First-principles data

[r²SCAN+rVV10] Pa2SBr2 (R-3m): E above hull = 34 meV per atom, cohesive energy of the solid = 5.49 eV per atom, density of states at the Fermi level = 0.16 per eV per atom, γ_band = 1.90 mJ/(mol K²), ρ = 8.18 g/cm^3, formation energy with SOC = -1.536 eV per atom